Simulation summary

Task: estimate the r2SCAN+U+rVV10 result for InMnK2Br6 in P-1.
Answer: mean Bader basin volume (K) 21.7 Å³, mean Bader basin volume (Mn) 13.0 Å³, mean Bader basin volume (In) 22.3 Å³ and mean Bader basin volume (Br) 38.6 Å³